Simulation summary

Within PBEsol, Sc5Hf3Ni8 (#221) is found to have a unit cell volume of 245.9 Å³ and a number of formula units Z of 1.

LuMgTl (P-62m) was studied in r2SCAN, where its unit cell volume equals 217.0 Å³ and its number of atoms in the cell equals 9.

Within PBEsol, RuSn (#194) is found to have a unit-cell volume of 77.02 Å³ and a number of formula units Z of 2.

Tl3AsSe3 (#160) was studied in r2SCAN, where its volume of the unit cell (hexagonal axes) equals 632.6 Å³ and its number of formula units Z equals 3.

Within LDA, w-BN (#186) is found to have a volume of the conventional unit cell of 23.02 Å³, a number of formula units Z of 2 and a volume per atom of 5.755 Å³.

rhombohedral BaTiO3 (#160) was studied in PBEsol, where its conventional cell volume (hexagonal axes, Z = 3) equals 190.4 Å³.

Bi2ZnB2O7 (#32) was studied in r2SCAN, where its volume of the conventional unit cell equals 584.6 Å³ and its number of formula units Z equals 4.

LaCrGe3 (#194) was studied in PET-OMat-S (machine-learned potential), where its unit cell volume (10 atoms) equals 192.7 Å³ and its volume per atom equals 19.27 Å³.

cubic perovskite TlMnF3 was studied in PBEsol, where its unit-cell volume equals 74.48 Å³ and its number of atoms in the cell equals 5.

Within PBEsol, HfWC2 (R-3m) is found to have a unit cell volume (hexagonal axes, 12 atoms) of 132.8 Å³.

Cs2NiPdF6 (#160) was studied in r²SCAN+U, where its conventional cell volume (hexagonal axes, 60 atoms) equals 1015 Å³.

AgBiTe2 (#164) was studied in r²SCAN+rVV10, where its conventional cell volume equals 117.8 Å³, its number of formula units Z equals 1 and its volume per atom equals 29.46 Å³.

Rb3TlCr2Br9 (#164) was studied in r²SCAN+U+rVV10, where its unit cell volume (Z = 1) equals 492.8 Å³.

Within r2SCAN, TaMn2Pt3 (#123) is found to have a unit cell volume (6 atoms) of 91.26 Å³.

Within PET-MAD-S 1.6 (machine-learned potential), Hf4Al2CB (#164) is found to have a volume of the unit cell of 135.0 Å³ and a number of atoms in the cell of 8.

Ga3Al3As3Sb2P (#157) was studied in WC, where its unit cell volume (12 atoms) equals 291.3 Å³ and its volume per atom equals 24.27 Å³.

CaCuAl3 (Pnma) was studied in r2SCAN, where its unit cell volume equals 367.4 Å³, its number of formula units Z equals 4 and its volume per atom equals 18.37 Å³.

Within r2SCAN, Ba2CoCuN2 (#47) is found to have a unit-cell volume (6 atoms) of 115.5 Å³ and a volume per atom of 19.24 Å³.

FeGe (#221) was studied in HSE06, where its conventional cell volume equals 22.89 Å³, its number of formula units Z equals 1 and its volume per atom equals 11.44 Å³.

Zr2Br3Cl5 (#1) was studied in PET-MAD-S 1.6+D3(BJ) (machine-learned potential), where its cell volume equals 293.8 Å³ and its number of formula units Z equals 1.

andalusite-type Al2GeO5 was studied in PBEsol, where its unit cell volume equals 364.2 Å³ and its number of atoms in the cell equals 32.

NbLiCu4 (F-43m) was studied in r²SCAN+SOC, where its cell volume (24 atoms) equals 314.5 Å³.

Mg2ZnO3 (#164) was studied in r2SCAN, where its conventional cell volume equals 56.64 Å³, its number of formula units Z equals 1 and its volume per atom equals 9.440 Å³.

Pt2Mo-type MoNi2 was studied in LDA, where its unit cell volume equals 69.27 Å³ and its number of atoms in the cell equals 6.

Within PBE, BaSrMg4Sb4 (P-3m1) is found to have a unit cell volume of 319.2 Å³ and a number of formula units Z of 1.

Within PBE, MgAg4Sb2 (#166) is found to have a unit cell volume (hexagonal axes) of 446.5 Å³ and a number of formula units Z of 3.

HfZrNbN3 (#44) was studied in vdW-DF-C09, where its unit cell volume (Z = 2) equals 136.3 Å³ and its volume per atom equals 11.35 Å³.

Ca6SSe3Te2 (#12) was studied in SevenNet-0 (machine-learned potential), where its unit cell volume (Z = 2) equals 678.0 Å³ and its volume per atom equals 28.25 Å³.

In3BP4 (#44) was studied in r2SCAN, where its volume of the unit cell (Z = 2) equals 366.6 Å³.

Within PBEsol, Sn3Ge11 (#160) is found to have a unit cell volume (hexagonal axes, Z = 3) of 1064 Å³ and a volume per atom of 25.33 Å³.

HfTiSn2S8 (#12) was studied in LDA, where its cell volume equals 516.3 Å³ and its number of formula units Z equals 2.

Ba2PdIn7 (#115) was studied in PET-OMAD-S (machine-learned potential), where its cell volume V equals 277.5 Å³ and its number of formula units Z equals 1.